## ScMn2Ga5(101) surface (I4/mmm, no. 139), top layer Ga, then Ga and Mn
r2SCAN results
vacuum work function: 4.3 eV

## RuSnSe, slab cut parallel to the (010) plane, about 9 Å thick (on the ordered crystal's own axes), with S for the outermost Se
OFR2 results
vacuum work function: 4.4 eV

## Zr6NiBi2(0001) surface (P-62m, no. 189), top layer Zr3Ni, then Zr3Bi2
r2SCAN results
vacuum work function: 3.3 eV

## FeRh4Si2(0001) surface (R-3m, no. 166), 13.3 Å film
HSE06 results
vacuum work function: 4.4 eV

## Fe5Ir(021) surface (Cmmm, no. 65)
r2SCAN results
vacuum work function: 3.8 eV

## Fe6PtPdNi2(110) surface (P4mm, no. 99), 7.5 Å film
BEEF-vdW results
vacuum work function: 4.8 eV

## Y3Ag2Al(10-10) surface (P-3m1, no. 164), 8.7 Å film
r2SCAN results
vacuum work function: 3.0 eV

## Sc3RhIn3Sn2(10-10) surface (P-62m, no. 189), 6.3 Å film
r2SCAN+SOC results
vacuum work function: 4.0 eV

## CaMg2Ir (Cmcm), (010) surface, 10.2 Å film
v2-sregTM results
vacuum work function: 2.7 eV

## SrMg2Pd(010) surface (Cmcm, no. 63)
r2SCAN results
vacuum work function: 2.5 eV

## Y6NiIn2(0001) surface (P-62m, no. 189), top layer Y3Ni, then Y3In2
r2SCAN results
vacuum work function: 2.8 eV

## Nd2AlGe6(11-1) surface (C2/m, no. 12), top layer 2 Ge, then Al
r2SCAN results
vacuum work function: 4.3 eV

## LiNiGa (P-3m1), (11-20) surface, no spin
r2SCAN results
vacuum work function: 4.2 eV

## Co2PtNi4(010) surface (Imm2, no. 44), 3.5 Å film
AM05 results
vacuum work function: 4.7 eV

## D019 Ti3In (P63/mmc), (10-11) surface, ending in TiIn over 2 Ti
r2SCAN results
vacuum work function: 4.1 eV

## Y4CuIn (P21/m), (010) surface, 7.0 Å film
r2SCAN results
vacuum work function: 2.6 eV

## TiAg2(10-11) surface (P6/mmm, no. 191), 4.5 Å film
HISS results
vacuum work function: 4.1 eV

## Nb5MoSn2(101) surface (P-4m2, no. 115), top layer 2 Sn, then 2 Nb
r2SCAN results
vacuum work function: 4.5 eV

## ScMoO2(10-10) surface (R-3m, no. 166), 4.4 Å film
r2SCAN results
vacuum work function: 3.9 eV

## LaCo9Si4(001) surface (I4/mcm, no. 140)
PBEsol results
vacuum work function: 3.5 eV

## ScPd6Cu (Fm-3m), (110) surface
r2SCAN results
vacuum work function: 4.5 eV

## Ni4Pd5(012) surface (Immm, no. 71)
r2SCAN+rVV10 results
vacuum work function: 4.7 eV

## Pd5Se(001) surface (C2/m, no. 12), top layer a half-occupied layer of Se, then Pd
r2SCAN results
vacuum work function: 5.0 eV

## Ti2Cr2ZnSi7(001) surface (C2/c, no. 15)
r2SCAN results
vacuum work function: 4.2 eV

## Ba3Ca (P-6m2), (11-20) surface, 8.4 Å film
LDA results
remark: doubtful: a label or description may not fit the structure that was computed
vacuum work function: 2.5 eV

## Ta2NbB2 (P4/mbm), (201) surface
r2SCAN results
vacuum work function: 4.3 eV

## Zr6CO (P-31c), (10-11) surface, ending in Zr over Zr, Zr and Zr
r2SCAN results
vacuum work function: 3.2 eV

## RhHg4(100) surface (Im-3m, no. 229)
r2SCAN+rVV10 results
vacuum work function: 3.9 eV

## Pt3Te2(10-10) surface (R32, no. 155)
r2SCAN results
vacuum work function: 4.9 eV

## NiTi2Te4 (C2/m), (11-2) surface
r2SCAN results
vacuum work function: 4.7 eV

## NaFe2GeN (Cmcm), (110) surface
r2SCAN results
vacuum work function: 3.1 eV

## Sr2TiTaO6(210) surface (Fm-3m, no. 225)
r2SCAN results
vacuum work function: 2.1 eV